Calculated properties

Within r2SCAN+rVV10, HgTaSeS [P3m1, No. 156] is found to have a crystal density of 9.22 g/cm³, a cohesive energy Ec of 4.51 eV atom⁻¹ and a density of states at the Fermi energy of 0.602 per eV per atom.

Within r2SCAN, LiN₃ [R-3m, No. 166] is found to have a crystal density of 1.884 g/cm³, a mean nearest-neighbour distance of 1.439 angstrom, a unit cell dimension a of 3.234 angstrom, a c lattice constant of 14.30 angstrom and an average nearest-neighbor distance at the 6-coordinate Li site of 2.222 angstrom. Experimentally, LiN3 (C2/m) has a density of 1.83 g/cm³ (298 K).

Within rev-vdW-DF2, Pt₂TeCl₄ [Pm, No. 6] is found to have a crystal density of 6.20 g/cm³ and a signed distance to the hull of all other phases (positive above) of 88 meV atom⁻¹.

BaYIO₆ [P312, No. 149] was studied in r2SCAN, where its crystal density equals 4.91 g/cm³, its signed distance to the hull of all other phases (positive above) equals 28 meV atom⁻¹ and its cohesive energy Ec equals 4.79 eV atom⁻¹.

Within r2SCAN+rVV10, rock salt TlBr is found to have a crystal density of 6.56 g/cm³, a signed distance to the hull of all other phases (positive above) of 33 meV atom⁻¹ and a cohesive energy Ec of 2.84 eV atom⁻¹. When TlBr (CsCl type, Pm-3m) is measured, the cohesive energy is 2.389 eV per atom. When TlBr (cubic, Pm-3m) is measured, the density is 7.56 g/cm³ (298 K).

Within r2SCAN, NaMoOF₂ [Imma, No. 74] is found to have a crystal density of 4.48 g/cm³, a signed distance to the hull of all other phases (positive above) of 321 meV atom⁻¹ and a cohesive energy Ec of 4.49 eV atom⁻¹.

Within r2SCAN+rVV10, Ca₂Cu [Pnma, No. 62] is found to have a crystal density of 2.64 g/cm³, a signed distance to the hull of all other phases (positive above) of -5 meV atom⁻¹, a cohesive energy Ec of 2.92 eV atom⁻¹ and a density of states at the Fermi energy of 0.70 per eV per atom.

Within r2SCAN, Ni5ZnGaGe [Pmm2] is found to have a crystal density of 9.12 g/cm³, a signed distance to the hull of all other phases (positive above) of 47 meV atom⁻¹, a cohesive energy Ec of 4.18 eV atom⁻¹ and a density of states at the Fermi energy of 0.56 per eV per atom.